Simulation summary

r2SCAN+rVV10 predicts that Y4OsBr4 (space group C2/c) (at 300 K) has a heat-carrier mean free path (median) of 25 nm, a thermal-conductivity-weighted median phonon group velocity of 1.9 km s⁻¹ and a median τ of heat-carrying phonons of 12 ps. r²SCAN gives TiTc (space group Pm-3m) a (1/ρ)(dρ/dT) at room temperature of 0.38 % per K, a specific electrical resistance at 77 K of 0.95 micro-ohm cm, a resistivity of a 8 nm nanowire along the most favorable of the three axes at room temperature of 15 micro-ohm cm, a current-weighted electron mean free path at room temperature of 8.0 nm, a Drude relaxation time at room temperature of 10 fs and an electronic thermal conductivity from the Wiedemann–Franz law at room temperature of 90 W/m-K.